{"compound": "GaFe2", "space_group": "I4/mcm, No. 140", "method": "r2SCAN+rVV10", "total moment μ_tot [μB per formula unit]": 5.11}
{"compound": "AlMg15Ge16CSb31", "space_group": "P1, No. 1", "method": "HSEsol", "net moment per formula unit [μB]": 0.00}
{"compound": "AgCo2", "space_group": "I4/mcm, No. 140", "method": "DFT-PBE", "remark": "another spin order may be lower", "total magnetic moment [μB/formula unit]": 3.42}
{"compound": "MoScC2", "space_group": "R-3m, No. 166", "method": "DFT-PBEsol", "total magnetic moment [μB/formula unit]": 0.00}